hybrid DFT (HSE06) predicts that diffusion of interstitial magnesium in Ga2 O3 (β-phase, 2+ charge state) (remark: this method missed its lab check) has a diffusion barrier along [0 1 0] of 0.65 eV.

r2SCAN+rVV10 shifted to the HSE06 gap gives Au1 K3 Na2 P2 (P6$_{3}$/mmc) a theoretical onset energy in excess of the band gap E$_{g}$ of 0.44 eV, an energy at which direct absorption first reaches 10 per micrometre of 2.34 eV, a 589 nm absorption coefficient due to k-conserving transitions of 4.6 per μm and a theoretical maximum power conversion efficiency of a 0.5 μm thick solar cell from direct absorption of 22.5 %.

r2SCAN+rVV10 predicts that tetragonal WSi$_{2}$(001) on cubic BN(100) (remark: this method failed a lab check: work of separation) has a work of interfacial separation of 2.78 J/m^2.

HSE06 + SOC gives Mg1 N2 Zr1 (I4$_{1}$/amd) an intrinsic conductivity normalised by the relaxation time τ at 900 K of 0.00040 ×10¹⁸ per Ω m s.

DFT (r2SCAN) predicts that Au3 Pd12 Sn1 (P4/mmm) has a ρ × λ (worst axis) of 11.9 ×10⁻¹⁶ Ω m².

HSE06+D3(BJ) predicts that SnBr2I2 (C2/c) has a lowest Γ-point phonon frequency excluding acoustic modes (imaginary reported as negative) of 21.12 1/cm.

DFT (r2SCAN) gives Al1 Pt6 V1 (P4/mmm) an average volume per atom of 15 Å³/atom.

HSE06 + SOC gives electron transport in F6 Mg1 Zn2 (P-31m) a max. power factor/τ (T = 300 K) of 3.0 ×10¹⁰ W/(m K² s), a max. power factor/τ (T = 600 K) of 8.3 ×10¹⁰ W/(m K² s) and a max. power factor/τ (T = 900 K) of 15 ×10¹⁰ W/(m K² s).

r2SCAN+U predicts that Fe3 Mn2 Ni1 O24 P6 (P1) has a shear modulus G of 46.4 GPa, a Young modulus of 123 GPa, a Poisson's ratio σ of 0.32, a theoretical density of 3.52 g cm⁻³, a bulk modulus B of 112 GPa and a universal elastic anisotropy index of 0.64.

DFT (r2SCAN) gives Ca3 In1 Mg1 (Cmcm) a CIELAB lightness L* of 79, an a* coordinate in CIELAB color space of 4, a CIE 1976 b* coordinate of 8 and a CIELAB chroma of 8.

r2SCAN+U predicts that BaCo2Sn2O7 (C2/m) has a root-mean-square displacement of Ba along one axis at 0 K of 0.036 Å, a root-mean-square displacement of Co along one axis at 0 K of 0.040 Å, a root-mean-square displacement of Sn along one axis at 0 K of 0.029 Å and a root-mean-square displacement of O along one axis at 0 K of 0.058 Å.

DFT (r2SCAN) predicts that Ho7Au2Te2 (C2/m) has an optical reflectivity R at 450 nm of 35 %, an optical reflectivity R at 550 nm of 44 %, an optical reflectivity R at 633 nm of 50 % and an optical reflectivity R at 650 nm of 50 %.